First-principles data

Compound	Space group	Theory	Formation energy [eV per atom]
monoclinic bismuth diselenide	C2/m	HSE06+D3	-0.35